DFT results

Na2BeSi5 in I-42d by DFT-PBE -> magnetic moment per formula unit 0.00 μB
intermetallic MnPt₆Ni in P4/mmm by DFT-HSE06 (remark: other calculations of this phase find no net moment) -> magnetic moment 6.31 μB/formula unit
potassium tellurite (K₂TeO₃) in P31m by DFT-HSE06 -> magnetic moment 0.00 μB/formula unit
Zn2SiS4 in Pmc21 by DFT-r2SCAN -> magnetic moment 0.00 μB/formula unit
sodium lithium scandium telluride (NaLiSc₂Te₄) in P3m1 by r2SCAN+rVV10 -> magnetic moment per formula unit 0.00 μB
manganese zinc sulfide (MnZnS₂) in Cm by r2SCAN+rVV10 -> total spin moment 0.00 μB per formula unit
silver nickel titanium selenide (Ag₂NiTi₂Se₆) in P-31m by DFT-r2SCAN -> total spin moment 0.00 μB/formula unit
Ni2Cu in P2/m by DFT-r2SCAN (remark: another spin order may be lower) -> net moment per formula unit 1.10 μB
KNbO3 in P4mm by DFT-r2SCAN -> magnetic moment 0.00 μB/formula unit
Sr3Cu2Fe2O5S2 in I4/mmm by DFT-r2SCAN -> net moment per formula unit 0.00 μB
LuRuO4 in P21/c by DFT-r2SCAN -> magnetic moment 0.00 μB/formula unit
L10 CrPt in P4/mmm by MS-PBEl -> total magnetic moment per formula unit 0.00 μB
copper beryllium gallium telluride (CuBe₂GaTe₄) in I-4 by DFT-HSE06 -> net moment per formula unit 0.00 μB
Zr2FeIr in P4/mmm by DFT-PBEsol (remark: other calculations of this phase find no net moment) -> total spin moment per formula unit 0.80 μB
intermetallic V₂RuFe in P4/mmm by DFT-PBEsol -> magnetic moment per formula unit 1.19 μB
LaFe2Sn2 in I4/mmm by BEEF-vdW (remark: another spin order may be lower) -> magnetic moment 5.16 μB per formula unit